Simulation summary

r2SCAN run on beta-Si3N4, complex formed by substitutional P on the Si site and a vacant Si site (remark: P_Si–v_Si can rearrange into a lower defect; v_Si(-4) may not be converged; v_Si can rearrange into a lower defect) finished: binding energy Eb (positive = bound) for P(Si)^+ + Va(Si)^4- -> (P(Si)–Va(Si))^3- = 2.89 eV
r2SCAN run on BaNi2InSn (P4/nmm, tetragonal) finished: closest Ni–Sn contact distance = 2.58 angstrom, closest Ni–In contact distance = 2.69 angstrom, closest Ba–Ni contact distance = 3.44 angstrom
r²SCAN+rVV10 run on BiSbOSe2 (P4/nmm, tetragonal) finished: B = 56.9 GPa
r2SCAN run on Ca2Ir7Al12 (P-6) finished: worst-axis ρ0λ = 54.6 ×10⁻¹⁶ Ω m²
r²SCAN, at 300 K with vibrations run on Mn4Sb3As (P-6m2, hexagonal) finished: V(300 K) from r2SCAN with phonon contributions = 21.05 Å^3/atom
r2SCAN run on LaAuCd (P-62m, hexagonal) finished: worst-axis ρ0λ = 18.8 ×10⁻¹⁶ Ω m²
r²SCAN+rVV10 and r²SCAN run on Be2(BO3)(OH)·H2O (P1, triclinic) (remark: signs depend on the cell's orientation) finished: piezoelectric strain coefficient d21 = 0.5 pC/N, piezoelectric strain coefficient d22 = 0.7 pC/N, piezoelectric strain coefficient d23 = 3.4 pC/N, piezoelectric strain coefficient d24 = -1.2 pC/N, piezoelectric strain coefficient d25 = 1.4 pC/N, piezoelectric strain coefficient d26 = -1.0 pC/N
HSE06 run on Hf2ZrRh (P4/mmm, tetragonal) finished: Debye temperature from elastic wave velocities = 275.8 K